| crystal | space group | system | observed | functional | result |
|---|---|---|---|---|---|
| Ti2CBi | R-3m | - | - | DFT (r2SCAN) | energy above hull 81 meV/atom; cohesive energy 5.41 eV/atom; states at Fermi level 0.69 per eV per atom; unenhanced Sommerfeld coefficient 6.48 mJ/(mol K²); density 8.16 g/cm³; formation energy with spin-orbit coupling -0.571 eV/atom |
| Zr4O | Pm-3m | - | - | DFT (r2SCAN) | energy above hull 35 meV/atom; cohesive energy 6.30 eV/atom; states at Fermi level 0.66 per eV per atom; unenhanced Sommerfeld coefficient 7.80 mJ/(mol K²); density 6.72 g/cm³ |
| 1T-TiSe2 | P-3m1 | +3% shear strain between [1-100] and [0001] | - | PBEsol+DMFT | electronic heat capacity coefficient γ 1.710 mJ/(mol K²) |
| Sc2AsSe | P4/mmm | - | - | DFT (r2SCAN) | energy above hull 18 meV/atom; cohesive energy 5.11 eV/atom; states at Fermi level 0.38 per eV per atom; unenhanced Sommerfeld coefficient 3.60 mJ/(mol K²); density 4.97 g/cm³ |
| 3R-niobium diselenide (NbSe2) | R3m | - | NbSe2 (P63/mmc): heat capacity 73.52 J/(mol K) (298.15 K) | r2SCAN+rVV10 | isochoric heat capacity (50 K) 18.3 J/(mol K); isochoric heat capacity (100 K) 45.0 J/(mol K); isochoric heat capacity (200 K) 64.8 J/(mol K); isochoric heat capacity (298 K) 69.9 J/(mol K); isochoric heat capacity (600 K) 73.5 J/(mol K); isochoric heat capacity (1000 K) 74.4 J/(mol K) |
| Ba5GaBr5 | C2/m | - | - | r2SCAN+rVV10 | energy above hull 45 meV/atom; cohesive energy 3.76 eV/atom; states at Fermi level 0.22 per eV per atom; unenhanced Sommerfeld coefficient 5.7 mJ/(mol K²); density 4.25 g/cm³ |
| Ba3IrZn2 | Pnma | - | - | DFT (r2SCAN) | energy above hull 31 meV/atom; cohesive energy 2.96 eV/atom; states at Fermi level 0.77 per eV per atom; unenhanced Sommerfeld coefficient 10.92 mJ/(mol K²); density 5.95 g/cm³; formation energy with spin-orbit coupling -0.252 eV/atom |
| PdNb2S6 | C2/m | uniaxially strained by +2% along [010] | - | PBEsol+DMFT | electronic heat capacity coefficient γ 3.366 mJ/(mol K²) |
| Fe4Ga | I4/m | - | - | DFT (r2SCAN) | energy above hull 69 meV/atom; cohesive energy 4.34 eV/atom; states at Fermi level 0.62 per eV per atom; unenhanced Sommerfeld coefficient 7.30 mJ/(mol K²); density 7.98 g/cm³ |
| Ca3Pt2Al2 | Pbcm | - | - | DFT (r2SCAN) | energy above hull 1 meV/atom; cohesive energy 4.44 eV/atom; states at Fermi level 0.42 per eV per atom; unenhanced Sommerfeld coefficient 6.93 mJ/(mol K²); density 5.83 g/cm³; formation energy with spin-orbit coupling -0.880 eV/atom |
| FeCo4Sn5 | P4/mmm | - | - | PBEsol+DMFT | electronic heat capacity coefficient γ 44.36 mJ/(mol K²) |
| SrAu3In3 | Pmmn | - | - | DFT (r2SCAN) | isochoric heat capacity (50 K) 105.0 J/(mol K); isochoric heat capacity (100 K) 149.8 J/(mol K); isochoric heat capacity (200 K) 168.0 J/(mol K); isochoric heat capacity (298 K) 171.5 J/(mol K); isochoric heat capacity (600 K) 173.6 J/(mol K); isochoric heat capacity (1000 K) 174.3 J/(mol K) |
| Ni4Ag | C2/m | - | - | PBEsol+DMFT | electronic heat capacity coefficient γ 123.65 mJ/(mol K²) |
| V2Pd8Cu | C2/m | - | - | DFT (r2SCAN) | energy above hull 31 meV/atom; cohesive energy 4.39 eV/atom; states at Fermi level 0.75 per eV per atom; unenhanced Sommerfeld coefficient 19.4 mJ/(mol K²); density 10.64 g/cm³ |
| ZrNiH | Cmcm | - | - | DFT (r2SCAN) | energy above hull 82 meV/atom; cohesive energy 4.68 eV/atom; states at Fermi level 0.47 per eV per atom; unenhanced Sommerfeld coefficient 3.33 mJ/(mol K²); density 7.30 g/cm³ |
| HgCd2Te3 | Cmc21 | - | - | r2SCAN+rVV10 | isochoric heat capacity (50 K) 84.0 J/(mol K); isochoric heat capacity (100 K) 124.8 J/(mol K); isochoric heat capacity (200 K) 142.8 J/(mol K); isochoric heat capacity (298 K) 146.4 J/(mol K); isochoric heat capacity (600 K) 148.8 J/(mol K); isochoric heat capacity (1000 K) 149.4 J/(mol K) |
| NH3BH3 | Cmc21 | - | - | r2SCAN+rVV10 | isochoric heat capacity (50 K) 13.6 J/(mol K); isochoric heat capacity (100 K) 33.6 J/(mol K); isochoric heat capacity (200 K) 52.8 J/(mol K); isochoric heat capacity (298 K) 68.0 J/(mol K); isochoric heat capacity (600 K) 110.4 J/(mol K); isochoric heat capacity (1000 K) 144.8 J/(mol K) |
| RuH | Fm-3m | (110) surface, 5.6 Å film | - | PBEsol+DMFT | electronic heat capacity coefficient γ 4.440 mJ/(mol K²) |
| Ru2GeSi(110) slab | Fm-3m | 4.2-Å-thick slab | - | PBEsol+DMFT | electronic heat capacity coefficient γ 9.504 mJ/(mol K²) |
| NbCuTe2 | P21/m | - | - | PBEsol+DMFT | electronic heat capacity coefficient γ 4.024 mJ/(mol K²) |
| ScNiP | Pnma | - | - | PBEsol+DMFT | electronic heat capacity coefficient γ 0.462 mJ/(mol K²) |
| Rb3AuSi4 | Pmmn | - | - | DFT (r2SCAN) | isochoric heat capacity (50 K) 92.0 J/(mol K); isochoric heat capacity (100 K) 134.4 J/(mol K); isochoric heat capacity (200 K) 172.0 J/(mol K); isochoric heat capacity (298 K) 184.8 J/(mol K); isochoric heat capacity (600 K) 195.2 J/(mol K); isochoric heat capacity (1000 K) 198.4 J/(mol K) |
| LaYP2 | R-3m | - | - | r2SCAN+rVV10 | energy above hull 15 meV/atom; cohesive energy 5.75 eV/atom; states at Fermi level 0.06 per eV per atom; unenhanced Sommerfeld coefficient 0.52 mJ/(mol K²); density 4.78 g/cm³ |
| Sc8Mg | Fmmm | - | - | DFT (r2SCAN) | energy above hull 63 meV/atom; cohesive energy 3.72 eV/atom; states at Fermi level 0.75 per eV per atom; unenhanced Sommerfeld coefficient 15.93 mJ/(mol K²); density 2.85 g/cm³ |
| Sc3Mg3Pd2Au | P-62m | - | - | DFT (r2SCAN) | energy above hull 29 meV/atom; cohesive energy 3.81 eV/atom; states at Fermi level 0.83 per eV per atom; unenhanced Sommerfeld coefficient 17.55 mJ/(mol K²); density 5.84 g/cm³; formation energy with spin-orbit coupling -0.617 eV/atom |
| In8Ga2Sn | C2/m | - | - | DFT (r2SCAN) | cohesive energy 2.49 eV/atom; states at Fermi level 0.44 per eV per atom; unenhanced Sommerfeld coefficient 11.4 mJ/(mol K²); density 7.00 g/cm³; formation energy with spin-orbit coupling 0.069 eV/atom |
| CuNiCo4 | F-43m | - | - | PBEsol+DMFT | electronic heat capacity coefficient γ 177.54 mJ/(mol K²) |
| Ni2AuIn | I-4m2 | - | - | DFT (r2SCAN) | energy above hull 108 meV/atom; cohesive energy 3.81 eV/atom; states at Fermi level 0.50 per eV per atom; unenhanced Sommerfeld coefficient 4.76 mJ/(mol K²); density 12.33 g/cm³; formation energy with spin-orbit coupling -0.048 eV/atom |
| La2AsTe | P4/mmm | - | - | PET-OMAD-S (machine-learned potential) | lowest optical phonon at the zone centre (negative if imaginary) 41.36 cm⁻¹; mean linear thermal expansion coefficient at 300 K 12.30 10⁻⁶/K; thermal expansion coefficient across the c axis at 300 K 11.47 10⁻⁶/K; thermal expansion coefficient along the c axis at 300 K 13.96 10⁻⁶/K; mean Grüneisen parameter at 300 K 1.870; heat capacity at constant pressure at 300 K 99.60 J/(mol K) |
| La3Cu9In2 | Immm | - | - | DFT (r2SCAN) | energy above hull 71 meV/atom; cohesive energy 3.88 eV/atom; states at Fermi level 0.55 per eV per atom; unenhanced Sommerfeld coefficient 18.2 mJ/(mol K²); density 7.88 g/cm³ |
| TiVTaS6 | P3m1 | keeping the TiSnTaS6 lattice | - | PBEsol+DMFT | electronic heat capacity coefficient γ 31.662 mJ/(mol K²) |
| CuAu-type NiPt | - | -1.2% (100) biaxial strain | unstrained Pt0.5Ni0.5 (alloy, disordered fcc, Fm-3m): Sommerfeld coefficient 12.81 mJ/(mol K²) (polycrystal, disordered, low-temperature specific heat) | PBEsol+DMFT | electronic heat capacity coefficient γ 13.656 mJ/(mol K²) |